DFT results

Co3Mn3Nb2O16 in P1 | HSE | sizes of the largest moments within atomic spheres (Mn): 2.66 μB | sizes of the largest moments within atomic spheres (Co): 1.12 μB | sizes of the largest moments within atomic spheres (O): 0.12 μB
Rb₂KRhCl₆ in P3̄m1, #164, point defect S_Cl, 1 in 18 | GGA-PBEsol | substitution energy: 2.26 eV
Y3Pd2Au3 in P-62m | r²SCAN | unscreened plasma energy of free electrons: 3.85 eV | least unscreened plasma energy over polarisations: 3.67 eV | lowest plasmon: 11.39 eV | plasmonic quality −ε1/ε2 at 633 nm: 0.41 | sunlight absorbed by an opaque piece: 41 % | daylight through a 10 nm film: 39 %
Li₄OBrI in I4mm, #107 | SevenNet-l3i5 (machine-learned potential) (remark: doubtful: it relaxed to a cell whose proportions differ from the given one's by over 8%) | bulk modulus: 11 GPa
NaBaFe₂F₉ in P2₁/c, #14 | r2SCAN+U | distance to the next valence band of its spin: 0.01 eV
Pd₅AuTe in P4/mmm, #123 | r²SCAN | width of hyperbolic range: 0.00 eV | mean interband ε2 from 800 to 2500 nm: 39
Bi2FeCrO6 in R3 | r2SCAN+U | hole mass (in the ab plane): 1.9 m_e | hole mass (along c): 2.7 m_e
MoMnIr₂ in P4/mmm, #123 | r²SCAN | states at Fermi level with spin-orbit coupling: 0.63 per eV per atom
Mn₂Fe in I4/mmm, #139 | r²SCAN | log moment slope with log volume: 0.80 | hydrostatic bulk modulus: 98.8 GPa
ammonium metaarsenite in P2₁/c, #14 | r2SCAN+rVV10 | elastic constant (C46): 6.8 GPa
Zr₅Al₃P in P6₃/mcm, #193 | r²SCAN | bulk modulus: 108 GPa
orthorhombic LuFeO₃(100) surface in Pnma, #62, 11.0 Å film | optPBE-vdW | density of states within about 0.2 eV of the Fermi level: 0.541 states/eV per atom | spin polarisation near the Fermi level: -50.05 % | largest spin moment on one atom: 3.349 μB
GaNb4Se4S4 in F-43m | r²SCAN | formation energy: -1.11 eV per atom
HfPt₂Se₆ in R3̄, #148 | rVV10 | volume: 23.8 Å³ per atom
Sc₂TaFe₂ in Cmmm, #65 | r²SCAN | sizes of spin moments (with spin-orbit coupling, Fe): 1.10 μB
Ba₂Au in Fm3̄m, #225 | r²SCAN | states at the Fermi level: 1.20 per eV per atom
RuIn₃ in P4₂/mnm, #136, point defect Ga_In, site 4c at 0 0.5 0, in the growth that favours it most | r2SCAN with HSE06 band edges | formation energy with Fermi level in mid gap: 0.08 eV
ordered Mg₀.₇₅Hg₀.₂₅Se in Pmn2₁, #31 | DFT-LDA | calculated widest gap near the Fermi level: 1.569 eV | calculated gap between filled and empty levels: 1.569 eV
Mg₂InGa₂(210) surface in P4/mbm, #127, top layer In, then Ga and, on the other side, top layer Ga, then Ga and Mg | r²SCAN | mean surface energy: 0.61 J/m² | mean tensile surface stress averaged over directions: 0.9 N/m
ZnVCl₄ in P2/m, #10 | HSE | sizes of the largest moments within atomic spheres (V): 2.48 μB
BaSr₂Pd in Cmcm, #63 | r2SCAN+rVV10 | reflectance (450 nm): 44 % | reflectance (550 nm): 53 % | reflectance (633 nm): 58 % | reflectance (650 nm): 58 %
BaPt(SO4)2 in C2/m | r2SCAN shifted to the HSE06 gap | onset of direct absorption at 1 per μm: 5.87 eV | calculated onset above band gap: 2.06 eV | onset of direct absorption at 10 per μm: 5.97 eV | direct absorption at 589 nm: 0.00 per μm | efficiency of an ideal solar cell 0.5 μm thick by direct absorption: 0.0 %
Fe₃Pt₂ in I4/mmm, #139 | r²SCAN | log moment slope with log volume: 0.37 | hydrostatic bulk modulus: 206 GPa
Sr₂CeNpN₄ in P2/m, #10, Np-237 Moessbauer spectrometry | r²SCAN | isomer shift against NpAl2 (Np): -10 mm/s
Y3Bi in P42/n | r2SCAN+rVV10 | states at the Fermi level per eV per atom of its element (Y 4d): 0.85 | states at the Fermi level per eV per atom of its element (Bi 6s): 0.009 | states at the Fermi level per eV per atom of its element (Bi 6p): 0.091
Cu₂CdPbTe₄ in I4̄2m, #121 | MACE-MPA-0 (machine-learned potential) | lowest optical phonon at the zone centre (negative if imaginary): 36.33 cm⁻¹
AgAsO₃ in R3̄, #148 | r2SCAN+SOC (remark: The undoped crystal's own electrons and holes change the coefficient by 10 μV/K or more up to 10¹⁹ per cm³ at 900 K, and the second set's often at heavier doping and lower temperature too. Those values hang on the gap, and on giving electrons and holes the same relaxation time. r2SCAN usually makes a gap too narrow. HSE06 gives these bands a gap of 2.17 eV) | undoped conductivity over relaxation time (600 K): 0.00096 ×10¹⁸ per Ω m s | undoped conductivity over relaxation time (900 K): 0.040 ×10¹⁸ per Ω m s
alpha'-distrontium silicate in Pnma, #62 | r2SCAN shifted to the HSE06 gap | refractive index at long wavelengths: 1.73 | electronic permittivity: 3.01 | refractive index at 589 nm: 1.75 | birefringence at long wavelengths: 0.032 | birefringence at 589 nm: 0.033 | Abbe number: 59; vs expt.: refractive index = 1.732 (orthorhombic, at 589 nm, middle principal value)
stannic iodate in P1̄, #2, point defect Ga_Sn | r2SCAN+rVV10 with HSE06 band edges | zero phonon line (electron capture at charge 0): 3.42 eV | relaxation energy (electron capture at charge 0): 1.31 eV | mean phonon energy (electron capture at charge 0): 46 meV | lower bound on the Huang Rhys factor (electron capture at charge 0): 28.4 | classical barrier to nonradiative capture (electron capture at charge 0): 0.85 eV | emission peak if radiative (electron capture at charge 0): 2.11 eV
Cu₂AlBSe₄ in I4̄, #82 | r2SCAN+SOC | undoped conductivity over relaxation time (900 K): 8.5e-05 ×10¹⁸ per Ω m s
Ba3Y2O6 in Pbam | r²SCAN | bulk modulus: 82 GPa
In₂TeSe₄ in I4/m, #87 | r2SCAN+rVV10 | bulk modulus: 25 GPa